Computed values

r2SCAN+rVV10 gives TaS2(0001)/ZnSb(001) a minimum interfacial distance of 2.33 Å and an interface dipole Δ of 1.68 eV.
r2SCAN+rVV10 gives CoSi2(110)/Al4CO4(110) a minimum interfacial distance of 1.70 Å and an interface dipole Δ of 0.67 eV.
r2SCAN+rVV10 gives cubic C(111)/PdS(110) a minimum interfacial distance of 1.82 Å.
r2SCAN+rVV10 predicts that NaF(100)/SiO2(110) [I-42d] has a minimum interfacial distance of 1.62 Å.
r2SCAN+rVV10 gives Fm-3m Au(111) on Pnma BiCuS2(100), fit 2 a minimum interfacial distance of 2.40 Å and an interface dipole Δ of 1.01 eV.
r2SCAN+rVV10 predicts that NiSi2(111)/BaZnOS(001) has a minimum interfacial distance of 2.17 Å and an interface dipole Δ of 0.76 eV.
r2SCAN+rVV10 gives Ni(111)/trigonal Pr2O3(0001) a minimum interfacial distance of 2.11 Å and an interface dipole Δ of 1.49 eV.
r2SCAN+rVV10 gives trigonal GeO2(10-10)/Bi2MoO6(120) a minimum interfacial distance of 1.76 Å and an interface dipole Δ of 1.27 eV.
r2SCAN+rVV10 gives TbHg(100)/ZnAl2O4(100) a minimum interfacial distance of 2.19 Å and an interface dipole Δ of -2.57 eV.
r2SCAN+rVV10 predicts that Pa-3 CuS2(100) on I-42d ZnSnSb2(100) has a minimum interfacial distance of 2.38 Å and an interface dipole Δ of 0.73 eV.
r2SCAN+rVV10 predicts that Fm-3m Pb(100) on Fm-3m RbCl(100) has a minimum interfacial distance of 3.54 Å and an interface dipole Δ of 0.583 eV.
r2SCAN+rVV10 predicts that Ru7B3(0001)/hexagonal Si3N4(0001) has a minimum interfacial distance of 2.05 Å and an interface dipole Δ of -0.428 eV.
r2SCAN+rVV10 predicts that YRh2(111)/MoSe2(0001) has a minimum interfacial distance of 2.40 Å and an interface dipole Δ of -0.98 eV.
r2SCAN+rVV10 gives Ni2Ge(001)/tetragonal ZrO2(100) a minimum interfacial distance of 1.94 Å and an interface dipole Δ of 1.12 eV.
r2SCAN+rVV10 predicts that Sc2C(0001)/Y2Si2O7(110) has a minimum interfacial distance of 2.15 Å and an interface dipole Δ of 2.12 eV.
r2SCAN+rVV10 gives MgGeP2(001)/CuScO2(11-20) a minimum interfacial distance of 1.97 Å.
r2SCAN+rVV10 gives BaMoO3(100)/ZnSb2O6(100) a minimum interfacial distance of 1.71 Å and an interface dipole Δ of -2.60 eV.
r2SCAN+rVV10 gives Im-3m Na(111) on R-3m RbTmO2(0001) a minimum interfacial distance of 4.17 Å and an interface dipole Δ of 1.24 eV.
r2SCAN+rVV10 predicts that Ta(110)/HfS2(0001) has a minimum interfacial distance of 2.39 Å and an interface dipole Δ of -0.19 eV.
r2SCAN+rVV10 predicts that hexagonal Co(0001)/WS2(0001) has a minimum interfacial distance of 2.19 Å and an interface dipole Δ of 0.64 eV.
r2SCAN+rVV10 predicts that Re(10-10)/GeS(100) has a minimum interfacial distance of 2.39 Å and an interface dipole Δ of 0.77 eV.
r2SCAN+rVV10 predicts that Fd-3m SrPd2(111) on R-3c RhF3(01-12) has a minimum interfacial distance of 2.21 Å and an interface dipole Δ of -5.05 eV.
r2SCAN+rVV10 predicts that HoAs(100)/ScF3(100) has a minimum interfacial distance of 2.24 Å and an interface dipole Δ of 0.0681 eV.
r2SCAN+rVV10 predicts that LaMg2(111)/Sr2Si(100) has a minimum interfacial distance of 3.09 Å and an interface dipole Δ of 1.45 eV.
r2SCAN+rVV10 gives Pt(100)/LaOBr(001) a minimum interfacial distance of 2.60 Å and an interface dipole Δ of 1.20 eV.
r2SCAN+rVV10 predicts that cubic GeTe(100)/tetragonal PbTiO3(210) has a minimum interfacial distance of 1.87 Å and an interface dipole Δ of 0.854 eV.
r2SCAN+rVV10 predicts that Al(111)/hexagonal MoS2(0001) has a minimum interfacial distance of 2.80 Å and an interface dipole Δ of -0.671 eV.
r2SCAN+rVV10 predicts that P3221 SiO2(01-11) on P21/m TiS3(001) has a minimum interfacial distance of 2.28 Å.
r2SCAN+rVV10 gives I-43m Li3NbO4(110) on P3221 SiO2(10-11), fit 2 a minimum interfacial distance of 1.62 Å.
r2SCAN+rVV10 predicts that HoTl(110)/TiO2(110) [P42/mnm] has a minimum interfacial distance of 2.17 Å and an interface dipole Δ of -1.21 eV.
r2SCAN+rVV10 gives Tc(0001)/ZnF2(101) a minimum interfacial distance of 2.19 Å and an interface dipole Δ of -0.76 eV.
r2SCAN+rVV10 gives LaBi(100)/KLaTe2(10-14) a minimum interfacial distance of 3.26 Å and an interface dipole Δ of 0.38 eV.